First-principles data

rhombohedral Ca₃La₂ (R3̄m, rhombohedral) by PET-MAD-S 1.6 (machine-learned potential) → volume of the unit cell (hexagonal axes, 15 atoms) 602.4 Å³